{"formula": "Ce3Th3O11", "sg": "#6", "xc": "HSE06", "computed lowest direct bandgap [eV]": 0.30}
{"formula": "In4PAsBi2", "sg": "P-42m", "xc": "r2SCAN", "crystallographic density Dx [g cm⁻³]": 6.296, "mean NN distance [angstrom]": 2.696, "unit cell dimension a [angstrom]": 6.353, "unit-cell edge length c [angstrom]": 6.424, "mean Bi-site bond distance (CN = 4) [angstrom]": 2.868}
{"formula": "Pd2RhSn", "sg": "#119", "xc": "r2SCAN", "zz component of the Rh electric-field-gradient tensor in its principal axis system [×10²¹ V/m²]": -0.42, "quadrupole asymmetry parameter for rhodium": 0.00, "zz component of the Sn electric-field-gradient tensor in its principal axis system [×10²¹ V/m²]": 0.12, "quadrupole asymmetry parameter for tin": 0.00}
{"formula": "BaCoRuH6", "sg": "#9", "xc": "r²SCANh", "maximum local moment m_max [μB]": 2.27, "magnetic polarization J [T]": 0.00, "energy by which FM order is favored over the best competing order [meV per magnetic atom]": -14}
{"formula": "Mg5Zr3", "sg": "#139", "case": "-4.5% biaxial strain parallel to (001)", "xc": "LAK", "electronic density of states near the Fermi level (within about 0.2 eV) [states/eV per atom]": 0.808}
{"formula": "Sr3LaMn4O12", "sg": "#229", "xc": "r²SCAN+U", "number of electrons in occupied 5d states per La atom": 1.1, "occupied La 5d band center relative to the Fermi level [eV]": -3.43, "number of electrons in occupied 4f states per La atom": 0.2, "occupied La 4f band center relative to the Fermi level [eV]": -2.40, "number of electrons in occupied 3d states per Mn atom": 4.8, "occupied Mn 3d band center relative to the Fermi level [eV]": -4.57}
{"formula": "ScPd2In4", "sg": "#123", "case": "In 3d5/2 level", "xc": "HSE06", "binding energy with respect to EF [eV]": 441.26}
{"formula": "La2Au3Ga4Al", "sg": "P-4m2", "xc": "r2SCAN", "400–700 nm absorption cross section per volume of a sphere in water in the small-particle limit [μm²/μm³]": 16, "700–1350 nm absorption cross section per volume of a sphere in water in the small-particle limit [μm²/μm³]": 6.6}
{"formula": "Sc3BiSbTe", "sg": "#10", "case": "1/1 superlattice", "xc": "r2SCAN", "mean bond length at the Sb site for 6-fold coordination [angstrom]": 2.933, "mean bond length at the Bi site for 6-fold coordination [angstrom]": 2.959}
{"formula": "Ge4Si3C", "sg": "Pm", "case": "-2.4% biaxial strain in the (100) plane", "xc": "r2SCAN", "volume per atom [Å³ per atom]": 18.0}
{"formula": "GdAl3", "sg": "#166", "measured": "GdAl3 (hexagonal, P63/mmc): density = 4.96 g/cm³", "xc": "r2SCAN", "shear modulus μ [GPa]": 55.3, "Young's modulus [GPa]": 132, "Poisson coefficient": 0.20, "crystallographic density Dx [g cm⁻³]": 5.04, "bulk modulus of elasticity [GPa]": 71.4, "universal anisotropy factor AU": 0.39}
{"formula": "BaSr2CaSb2O", "sg": "#107", "xc": "r²SCAN+rVV10", "r.m.s. amplitude of thermal vibration of Ba along the c-axis at T = 298 K [angstrom]": 0.103, "rms thermal displacement of Ba atoms normal to the c axis at 298 K [angstrom]": 0.110, "r.m.s. amplitude of thermal vibration of Sr along the c-axis at T = 298 K [angstrom]": 0.116, "rms thermal displacement of Sr atoms normal to the c axis at 298 K [angstrom]": 0.090, "r.m.s. amplitude of thermal vibration of Ca along the c-axis at T = 298 K [angstrom]": 0.107, "rms thermal displacement of Ca atoms normal to the c axis at 298 K [angstrom]": 0.136}
{"formula": "LaMn3Ti4O12", "sg": "Im-3", "xc": "r²SCAN+U", "O NQR frequency ν_NQR (highest line) [MHz]": 0.185}
{"formula": "Ra2LuAsO6", "sg": "#225", "xc": "r2SCAN", "formation energy [eV/atom]": -2.72}
{"formula": "Ca3V2Si3O12", "sg": "#2", "xc": "r²SCAN+U shifted to the HSE06 gap", "RI (long-wavelength limit)": 1.80, "high-frequency relative permittivity": 3.25, "real part of the complex refractive index at 589 nm": 1.83, "Abbe coefficient": 38, "direct absorption edge (α = 1 μm⁻¹) [eV]": 3.21, "computed optical absorption onset relative to Eg [eV]": 0.20}
{"formula": "MgAg2Zn2Ga2", "sg": "#12", "xc": "r2SCAN", "avg. Bader vol. (Mg) [Å^3]": 6.3, "avg. Bader vol. (Ag) [Å^3]": 20.2, "avg. Bader vol. (Zn) [Å^3]": 14.6, "avg. Bader vol. (Ga) [Å^3]": 20.6}